Ga$_{0.25}$In$_{0.75}$As/Al$_{0.75}$Ga$_{0.25}$As$_{0.8125}$Sb$_{0.1875}$ heterostructure on InP(001) / HSE06 + spin-orbit coupling / electron barrier from the first layer into the second 0.887 eV / hole barrier from the first layer into the second 0.156 eV / computed first layer's gap 0.448 eV / computed second layer's gap 1.491 eV
Cr1 Ge3 Pr1 in P6$_{3}$/mmc / DFT-r2SCAN / unscreened plasma energy of free electrons 2.17 eV / least unscreened plasma energy over polarisations 1.41 eV / lowest plasmon 15.84 eV / sunlight absorbed by an opaque piece 45 % / daylight through a 10 nm film 15 % / width of hyperbolic range 0.00 eV
Cs2 Ga1 H3 O14 P4 in P2$_{1}$/c / DFT-r2SCAN / elastic constant (C44) 20.6 GPa / elastic constant (C55) 21.0 GPa / elastic constant (C66) 12.9 GPa / elastic constant (C15) -0.8 GPa / elastic constant (C25) 8.4 GPa / elastic constant (C35) 5.4 GPa
TiNiB in Cmcm / DFT-r2SCAN / states at the Fermi level per eV per atom of its element (Ti 3d) 0.71 / states at the Fermi level per eV per atom of its element (Ni 3d) 0.69 / states at the Fermi level per eV per atom of its element (B 2p) 0.15
β-molybdenum disilicide in P6$_{2}$22, H in an interstitial position / DFT-HSE06 / transition level above valence band (+1/0) 0.54 eV / transition level below conduction band (+1/0) 0.00 eV
Ca8BiTa11O38 in P2 / r2SCANh / formation energy -3.06 eV/atom
GeH$_{2}$Br$_{2}$ (dibromogermane) in C2/c / DFT (LDA) / volume 19.5 Å³/atom
Y2Al in Cmcm / DFT-r2SCAN / reflectance (450 nm) 56 % / reflectance (550 nm) 58 % / reflectance (633 nm) 55 % / reflectance (650 nm) 54 %
Cr1 Pd1 S2 in P6$_{3}$/mmc / DFT-r2SCAN / plasma frequency 2.56 eV / rms Fermi velocity 2.96 ×10⁵ m/s / resistivity times mean free path 23.4 ×10⁻¹⁶ Ω m² / lowest plasma frequency 1.89 eV / highest plasma frequency 2.84 eV / resistivity times mean free path along best axis 19.3 ×10⁻¹⁶ Ω m²
Br8 Mn1 Pb2 Sn1 in P2/m / r2SCAN+U+rVV10 / mean Bader charge (Pb) 1.21 e / mean Bader charge (Mn) 1.37 e / mean Bader charge (Sn) 1.23 e / mean Bader charge (Br) -0.63 e
Zr4PdZn3 in P4/mmm / DFT-r2SCAN / elastic constant (C11) 148 GPa / elastic constant (C12) 107 GPa / elastic constant (C13) 106 GPa / elastic constant (C33) 150 GPa / elastic constant (C44) 57.5 GPa / elastic constant (C66) 63.2 GPa
Ag3 F6 Na1 in Amm2 / DFT-r2SCAN / electron mass (along a) 4.1 m_e / electron mass (along c) 8.3 m_e / electron mass (along b) 23 m_e
ordered Mg$_{0.5}$Hg$_{0.5}$Se$_{0.5}$S$_{0.5}$ in R3m / r2SCAN + spin-orbit coupling (remark: The undoped crystal's own electrons and holes change the coefficient by 10 μV/K or more up to 10¹⁸ per cm³ at 900 K, and the second set's often at heavier doping and lower temperature too. Those values hang on the gap, and on giving electrons and holes the same relaxation time. r2SCAN usually makes a gap too narrow. HSE06 gives these bands a gap of 1.12 eV) / undoped Seebeck coefficient with scattering by density of states (600 K) -586 μV/K / undoped Seebeck coefficient with scattering by density of states (900 K) -386 μV/K
Ir2PdSn4 in R-3m, 119Sn Mössbauer spectrum / DFT-r2SCAN / mean isomer shift against CaSnO3 or SnO2 1.75 mm/s
Sc2Ni3Si4 in Cmce / DFT-r2SCAN / unscreened plasma energy of free electrons 2.94 eV / least unscreened plasma energy over polarisations 2.72 eV / lowest plasmon 18.68 eV / sunlight absorbed by an opaque piece 45 % / daylight through a 10 nm film 27 % / width of hyperbolic range 0.00 eV
Se2 Te1 in P-3m1 / DFT-HSE06 / computed band gap 0.33 eV